Computed values

MnKSbI₆ (#149) by r2SCAN+rVV10 → CBM effective mass 1.59 m_e
SnPb₂SrTe₄ (#123) by optB88-vdW → CBM effective mass 0.14 m_e
BaP₂O₆ (#15), on the lattice of BaAs2O6 by r2SCAN → CBM effective mass 0.57 m_e
Bi₂Mg₂Ba (#139) by r2SCAN → CBM effective mass 0.28 m_e
C₁₅H₁₇ClO (#4) by r2SCAN+rVV10 → CBM effective mass 6.00 m_e
AlGaS₃ (#161) by MS-PBEl → CBM effective mass 0.22 m_e
Mg₃Cd₃S₄Te₂ (#156) by PBEsol → CBM effective mass 0.15 m_e
Cu₄PbSrO₄ (#119) by TM (remark: doubtful: the cell isn't fully relaxed) → CBM effective mass 0.77 m_e
Rb3NaAu2Sb2 (Pm), on the lattice of K3NaAu2Sb2 by r2SCAN → CBM effective mass 0.33 m_e
Cs3AsTe3 (C2/m) by r2SCAN+rVV10 → CBM effective mass 2.10 m_e
WMoSe4 (P-6m2) by r2SCAN+rVV10 → CBM effective mass 0.60 m_e
AlNa₂H₅ (#123), +3.6% biaxial strain in the (110) plane by LDA → CBM effective mass 0.42 m_e
Na2NpMoO6 (P21/c) by r2SCAN → CBM effective mass 1.00 m_e
Cs₃SbSe₄ (#62) by r2SCAN+rVV10 → CBM effective mass 0.76 m_e
In2BAl2N5 (I-4m2) by r2SCAN+rVV10 → CBM effective mass 0.21 m_e
CdSmB₅O₁₀ (#14) by r2SCAN → CBM effective mass 0.72 m_e
CaLiAs (#187) by WC (remark: doubtful: the gap is so narrow that the bands may be inverted) → CBM effective mass 0.60 m_e
SiGe₉ (#8) by PBEsol (remark: doubtful: the gap is so narrow that the bands may be inverted) → CBM effective mass 0.11 m_e
AgMgVO4 (I-4) by r2SCAN → CBM effective mass 2.80 m_e
Ba₃As₂ (#164) by r2SCAN+rVV10 → CBM effective mass 0.41 m_e
InCd₂NaS₄ (#121) by PBEsol → CBM effective mass 0.18 m_e
C12H17FN2O3 (P-1) by r2SCAN+rVV10 → CBM effective mass 2.50 m_e
Cd₂BeTe₃ (#36) by EV93 → CBM effective mass 0.15 m_e
K2TbTmTe4 (P2/m) by r2SCAN+rVV10 → CBM effective mass 0.50 m_e